V3Ru7 (Immm)
functional: r2SCAN
average volume of vanadium atoms by Bader partitioning: 9.0 Å^3
average volume of ruthenium atoms by Bader partitioning: 15.3 Å^3

Zr2FePdSb2 (I-42d), holes
functional: r2SCAN+SOC
remark: The undoped crystal's own electrons and holes change the coefficient by 10 μV/K or more up to 10¹⁸ per cm³ at 600 K and up to 10¹⁹ at 900 K, and the second set's often at heavier doping and lower temperature too. Those values, of which some even have their sign reversed, hang on the gap, and on giving electrons and holes the same relaxation time. HSE06 gives these bands a gap of 1.12 eV
thermopower at room temperature for a doping level of 1e+18 cm⁻³: 705 uV/K
thermopower at room temperature for a doping level of 1e+19 cm⁻³: 507 uV/K
thermopower at room temperature for a doping level of 1e+20 cm⁻³: 312 uV/K
thermopower at room temperature for a doping level of 1e+21 cm⁻³: 137 uV/K

KLuBeS3 (Cmcm)
functional: r2SCAN+SOC
magnitude of the valence-band spin splitting: 0.00 meV
valence-band spin-splitting constant: 0.00 eV Å
conduction-band spin splitting Δ_c: 0.00 meV
conduction band spin splitting parameter α_c: 0.00 eV Å

TiNb2Au (P4mm)
functional: r2SCAN
g(E_F): 0.89 per eV per atom